{"formula": "beta-Si₃N₄", "sg": "P6₃/m", "measured": "heat capacity 100 J/(mol K) (β)", "xc": "r2SCAN, harmonic, at constant volume", "harmonic heat capacity at 298 K by r2SCAN [J/(mol K)]": 91.0}
{"formula": "Ba₂HfTiO₆", "sg": "Fm3̄m", "xc": "r2SCAN+rVV10, harmonic, at constant volume", "harmonic heat capacity at 298 K by r2SCAN [J/(mol K)]": 204}
{"formula": "NiHf6N4", "sg": "Cmcm", "xc": "r2SCAN, harmonic, at constant volume", "harmonic heat capacity at 298 K by r2SCAN [J/(mol K)]": 231}
{"formula": "TiRhPt₆BeSi", "sg": "I4mm", "xc": "r2SCAN, harmonic, at constant volume", "harmonic heat capacity at 298 K by r2SCAN [J/(mol K)]": 228}
{"formula": "ScAuSi", "sg": "F4̄3m", "xc": "r2SCAN, harmonic, at constant volume", "harmonic heat capacity at 298 K by r2SCAN [J/(mol K)]": 68.4}
{"formula": "CaAl2SiS6", "sg": "P4/ncc", "xc": "r2SCAN, harmonic, at constant volume", "harmonic heat capacity at 298 K by r2SCAN [J/(mol K)]": 211}
{"formula": "SrScPt", "sg": "P4/nmm", "xc": "r2SCAN+rVV10, harmonic, at constant volume", "harmonic heat capacity at 298 K by r2SCAN [J/(mol K)]": 72.0}
{"formula": "Sr₂Ag₂ZrS₅", "sg": "C2/m", "xc": "r2SCAN, harmonic, at constant volume", "harmonic heat capacity at 298 K by r2SCAN [J/(mol K)]": 235}
{"formula": "In₅As₃Se₃", "sg": "P31m", "xc": "r2SCAN, harmonic, at constant volume", "harmonic heat capacity at 298 K by r2SCAN [J/(mol K)]": 263}
{"formula": "GaAl₂Sb₃", "sg": "Cc", "xc": "r2SCAN+rVV10, harmonic, at constant volume", "harmonic heat capacity at 298 K by r2SCAN [J/(mol K)]": 138.0}
{"formula": "CaY₂O₄", "sg": "Fd3̄m", "xc": "r2SCAN, harmonic, at constant volume", "harmonic heat capacity at 298 K by r2SCAN [J/(mol K)]": 142.8}
{"formula": "TlP₅", "sg": "Pmc2₁", "xc": "r2SCAN+rVV10, harmonic, at constant volume", "harmonic heat capacity at 298 K by r2SCAN [J/(mol K)]": 129.0}
{"formula": "Nb2NiSi2", "sg": "C2/m", "xc": "r2SCAN, harmonic, at constant volume", "harmonic heat capacity at 298 K by r2SCAN [J/(mol K)]": 107.5}
{"formula": "rocksalt ScSe", "case": "at: L", "xc": "r2SCAN, harmonic, at constant volume", "harmonic heat capacity at 298 K by r2SCAN [J/(mol K)]": 47.4}
{"formula": "Hf₄CdC₃", "sg": "P6₃/mmc", "xc": "r2SCAN, harmonic, at constant volume", "harmonic heat capacity at 298 K by r2SCAN [J/(mol K)]": 160.8}
{"formula": "SrRh4Si3", "sg": "P21/m", "xc": "r2SCAN, harmonic, at constant volume", "harmonic heat capacity at 298 K by r2SCAN [J/(mol K)]": 180.8}
{"formula": "K₂Cd₄MnO₄(ClO₄)(OH)₈", "sg": "P1", "xc": "r2SCAN, harmonic, at constant volume", "harmonic heat capacity at 298 K by r2SCAN [J/(mol K)]": 541}
{"formula": "Na₂MgGeTe₄", "sg": "I4̄2m", "xc": "r2SCAN, harmonic, at constant volume", "harmonic heat capacity at 298 K by r2SCAN [J/(mol K)]": 192.8}
{"formula": "Ba₃O₂Cl", "sg": "P3̄m1", "xc": "r2SCAN, harmonic, at constant volume", "harmonic heat capacity at 298 K by r2SCAN [J/(mol K)]": 142.2}
{"formula": "AuSbAs", "sg": "P2₁3", "xc": "r2SCAN+rVV10, harmonic, at constant volume", "harmonic heat capacity at 298 K by r2SCAN [J/(mol K)]": 72.3}
{"formula": "AcCdPO", "sg": "P4/nmm", "xc": "r2SCAN, harmonic, at constant volume", "harmonic heat capacity at 298 K by r2SCAN [J/(mol K)]": 90.8}
{"formula": "Ta₃Co₃GaSiAs", "sg": "C222", "xc": "r2SCAN, harmonic, at constant volume", "harmonic heat capacity at 298 K by r2SCAN [J/(mol K)]": 202.5}
{"formula": "PbTi₂O₅", "sg": "Pmmn", "xc": "r2SCAN, harmonic, at constant volume", "harmonic heat capacity at 298 K by r2SCAN [J/(mol K)]": 153.6}
{"formula": "B1 AlN", "measured": "AlN (P63mc): heat capacity 30.2 J/(mol K) (300 K, tabulated as constant-volume specific heat)", "xc": "r2SCAN, harmonic, at constant volume", "harmonic heat capacity at 298 K by r2SCAN [J/(mol K)]": 31.4}